tetragonal V5NbSb2 [P-4m2, tetragonal]; DFT (r2SCAN); E above hull: 35 meV per atom; cohesive energy (E_coh): 4.62 eV per atom; electronic DOS g(E_F): 0.40 per eV per atom; γ_band: 7.60 mJ/(mol K²); D_calc: 7.95 g/cm3; ΔE_f with SOC: -0.256 eV per atom
monoclinic Ni7Zr3P4 [C2/m, monoclinic]; DFT (r2SCAN); E above hull: 0.0 meV per atom; cohesive energy (E_coh): 5.48 eV per atom; electronic DOS g(E_F): 0.47 per eV per atom; γ_band: 15.5 mJ/(mol K²); D_calc: 7.50 g/cm3
rhombohedral ZnAuAg2Ca4 [R-3m, rhombohedral]; DFT (r2SCAN); E above hull: 50 meV per atom; cohesive energy (E_coh): 2.77 eV per atom; electronic DOS g(E_F): 0.75 per eV per atom; γ_band: 14.16 mJ/(mol K²); D_calc: 5.43 g/cm3; ΔE_f with SOC: -0.400 eV per atom
orthorhombic Pd5La3Ge [Imma, orthorhombic]; DFT (r2SCAN); E above hull: 27 meV per atom; cohesive energy (E_coh): 4.91 eV per atom; electronic DOS g(E_F): 0.45 per eV per atom; γ_band: 9.45 mJ/(mol K²); D_calc: 8.82 g/cm3
Nb5Mo4Au [P4/mmm]; DFT (r2SCAN); E above hull: 50 meV per atom; cohesive energy (E_coh): 5.91 eV per atom; electronic DOS g(E_F): 0.87 per eV per atom; γ_band: 20.5 mJ/(mol K²); D_calc: 10.23 g/cm3; ΔE_f with SOC: -0.105 eV per atom
Y4Co3In16 [P4/mmm]; DFT (r2SCAN); E above hull: 34 meV per atom; cohesive energy (E_coh): 3.34 eV per atom; electronic DOS g(E_F): 0.24 per eV per atom; γ_band: 12.9 mJ/(mol K²); D_calc: 7.66 g/cm3
tetragonal Sn2Pd5Y2 [P4/mmm, tetragonal]; DFT (r2SCAN); E above hull: 113 meV per atom; cohesive energy (E_coh): 4.67 eV per atom; electronic DOS g(E_F): 0.38 per eV per atom; γ_band: 8.01 mJ/(mol K²); D_calc: 8.87 g/cm3; ΔE_f with SOC: -0.749 eV per atom
rhombohedral ScY3Ba3Te8 [R-3m, rhombohedral]; r²SCAN+rVV10; E above hull: 50 meV per atom; cohesive energy (E_coh): 4.70 eV per atom; electronic DOS g(E_F): 0.34 per eV per atom; γ_band: 12.0 mJ/(mol K²); D_calc: 5.35 g/cm3; ΔE_f with SOC: -1.763 eV per atom
tetragonal In4AuSr5 [P4/mmm, tetragonal]; DFT (r2SCAN); E above hull: 43 meV per atom; cohesive energy (E_coh): 2.77 eV per atom; electronic DOS g(E_F): 0.56 per eV per atom; γ_band: 13.3 mJ/(mol K²); D_calc: 5.65 g/cm3; ΔE_f with SOC: -0.574 eV per atom
monoclinic Pd4NbMg [C2/m, monoclinic]; DFT (r2SCAN); E above hull: 79 meV per atom; cohesive energy (E_coh): 4.55 eV per atom; electronic DOS g(E_F): 0.49 per eV per atom; γ_band: 6.96 mJ/(mol K²); D_calc: 9.67 g/cm3
monoclinic Mn5Ba2Ge4 [C2/m, monoclinic]; DFT (r2SCAN); E above hull: 42 meV per atom; cohesive energy (E_coh): 3.65 eV per atom; electronic DOS g(E_F): 0.36 per eV per atom; γ_band: 9.3 mJ/(mol K²); D_calc: 5.61 g/cm3
NiNb4C2S4 [P2/m]; DFT (r2SCAN); E above hull: 25 meV per atom; cohesive energy (E_coh): 6.17 eV per atom; electronic DOS g(E_F): 0.29 per eV per atom; γ_band: 7.6 mJ/(mol K²); D_calc: 5.98 g/cm3
orthorhombic Co3Fe2Si [Cmmm, orthorhombic]; DFT (r2SCAN); E above hull: 43 meV per atom; cohesive energy (E_coh): 5.00 eV per atom; electronic DOS g(E_F): 0.29 per eV per atom; γ_band: 4.02 mJ/(mol K²); D_calc: 7.85 g/cm3
hexagonal NiY6Sb2 [P-62m, hexagonal]; r²SCAN+rVV10; E above hull: 9 meV per atom; cohesive energy (E_coh): 4.81 eV per atom; electronic DOS g(E_F): 0.57 per eV per atom; γ_band: 11.97 mJ/(mol K²); D_calc: 5.76 g/cm3; ΔE_f with SOC: -0.752 eV per atom
Ti3FeAs2 [P-4m2]; DFT (r2SCAN); E above hull: 45 meV per atom; cohesive energy (E_coh): 4.88 eV per atom; electronic DOS g(E_F): 0.70 per eV per atom; γ_band: 9.90 mJ/(mol K²); D_calc: 6.40 g/cm3
tetragonal MgScCa2O [P4/mmm, tetragonal]; DFT (r2SCAN); E above hull: 104 meV per atom; cohesive energy (E_coh): 3.78 eV per atom; electronic DOS g(E_F): 0.45 per eV per atom; γ_band: 5.25 mJ/(mol K²); D_calc: 2.42 g/cm3
tetragonal ZnPt5V4 [P4/mmm, tetragonal]; DFT (r2SCAN); E above hull: 30 meV per atom; cohesive energy (E_coh): 5.50 eV per atom; electronic DOS g(E_F): 0.64 per eV per atom; γ_band: 15.2 mJ/(mol K²); D_calc: 14.53 g/cm3; ΔE_f with SOC: -0.630 eV per atom
orthorhombic V2Ta4Si5 [Ibam, orthorhombic]; DFT (r2SCAN); E above hull: 12 meV per atom; cohesive energy (E_coh): 6.48 eV per atom; electronic DOS g(E_F): 0.54 per eV per atom; γ_band: 13.9 mJ/(mol K²); D_calc: 10.11 g/cm3; ΔE_f with SOC: -0.616 eV per atom
ZrCuGeAs [P4/nmm]; DFT (r2SCAN); E above hull: 2 meV per atom; cohesive energy (E_coh): 4.75 eV per atom; electronic DOS g(E_F): 0.14 per eV per atom; γ_band: 1.28 mJ/(mol K²); D_calc: 7.54 g/cm3
orthorhombic Ru2ScSi2 [Pbcm, orthorhombic]; DFT (r2SCAN); E above hull: 14 meV per atom; cohesive energy (E_coh): 6.05 eV per atom; electronic DOS g(E_F): 0.11 per eV per atom; γ_band: 1.35 mJ/(mol K²); D_calc: 6.89 g/cm3
orthorhombic Pd2La [Cmcm, orthorhombic]; DFT (r2SCAN); E above hull: 22 meV per atom; cohesive energy (E_coh): 4.88 eV per atom; electronic DOS g(E_F): 0.43 per eV per atom; γ_band: 3.03 mJ/(mol K²); D_calc: 9.18 g/cm3
monoclinic GaAuCa4 [C2/c, monoclinic]; DFT (r2SCAN); E above hull: 52 meV per atom; cohesive energy (E_coh): 2.91 eV per atom; electronic DOS g(E_F): 0.76 per eV per atom; γ_band: 10.74 mJ/(mol K²); D_calc: 3.82 g/cm3; ΔE_f with SOC: -0.482 eV per atom
trigonal ordered Hf0.5Ti1.5SnC [P3m1, trigonal]; DFT (r2SCAN); E above hull: 16 meV per atom; cohesive energy (E_coh): 6.06 eV per atom; electronic DOS g(E_F): 0.44 per eV per atom; γ_band: 4.16 mJ/(mol K²); D_calc: 7.81 g/cm3; ΔE_f with SOC: -0.793 eV per atom
Ti2Al6Si [C2/m]; DFT (r2SCAN); E above hull: 92 meV per atom; cohesive energy (E_coh): 4.25 eV per atom; electronic DOS g(E_F): 0.48 per eV per atom; γ_band: 10.17 mJ/(mol K²); D_calc: 3.39 g/cm3